- rutile ruthenium dioxide: mBEEF cell volume V (6 atoms) 62.20 Å³, volume per atom 10.37 Å³
- CsU2O6 (space group P-1): r²SCAN+U unit cell volume (72 atoms) 1334 Å³, volume per atom 18.53 Å³
- BeMgSe₂ (space group I-42d): r²SCAN+rVV10 unit cell volume 338.1 Å³, number of atoms in the cell 16
- InPtCa (space group Pnma): r2SCAN unit cell volume (Z = 4) 268.6 Å³, volume per atom 22.38 Å³
- Lu7Nb8WC16 (space group P-1): r2SCAN unit cell volume 392.0 Å³, number of atoms in the cell 32
- Ca2PdPtH6 (space group Fm-3m): r2SCAN cell volume V (Z = 4) 408.8 Å³
- TiZr₆Te₂ (space group P-62m): RPBE cell volume (9 atoms) 204.1 Å³
- Zr2Zn3Al (space group R-3m): PBEsol unit cell volume (hexagonal axes, Z = 3) 294.3 Å³
- Co₆Nb₇ mu phase: PET-MAD-S 1.6 (machine-learned potential) cell volume (hexagonal axes, 39 atoms) 554.9 Å³, volume per atom 14.23 Å³
- Ca3Cd2N (space group P-3m1): r2SCAN unit cell volume (6 atoms) 151.1 Å³
- PtMnO₃ (space group R-3): PBE+U unit-cell volume (hexagonal axes, Z = 6) 355.8 Å³
- SnAu₃Pt₄ (space group I4/mmm): MACE-MPA-0 (machine-learned potential) conventional cell volume (16 atoms) 272.8 Å³, volume per atom 17.05 Å³
- AlBNAs (space group R3m): CHGNet 0.3.0 (machine-learned potential) unit cell volume (hexagonal axes) 156.6 Å³, number of formula units Z 3
- CdCs₂SbH (space group P2₁/m): PET-OMat-S (machine-learned potential) unit-cell volume (10 atoms) 404.6 Å³
- Ni₄MoV (space group C2/m): PET-OMat-S (machine-learned potential) unit cell volume (Z = 2) 142.4 Å³, volume per atom 11.87 Å³
- YIrP (space group P-6m2): PBE conventional cell volume (Z = 1) 57.03 Å³
- chalcopyrite copper indium telluride: HSEsol unit-cell volume 470.9 Å³, number of formula units Z 4, volume per atom 29.43 Å³
- PbNiLi₂ (space group F-43m): r2SCAN unit cell volume 244.2 Å³, number of atoms in the cell 16
- Co₃Rh₃ScGe₄ (space group P-6m2): PBE volume of the conventional unit cell (Z = 1) 157.4 Å³
- GaPtTi (space group P6₃/mmc): r2SCAN volume of the conventional unit cell 91.62 Å³, number of atoms in the cell 6
- CsClO4·H2O (space group C2): r²SCAN+rVV10 unit-cell volume 257.0 Å³, number of atoms in the cell 18, volume per atom 14.28 Å³
- ScLaTe (space group P4/nmm): r2SCAN cell volume 168.7 Å³, number of atoms in the cell 6
- Sr₂KAsI₂ (space group P-6m2): PET-MAD-S 1.6 (machine-learned potential) conventional cell volume (6 atoms) 228.6 Å³
- MgTl2Te4 (space group R-3m): LDA unit cell volume (hexagonal axes) 717.8 Å³, number of atoms in the cell 21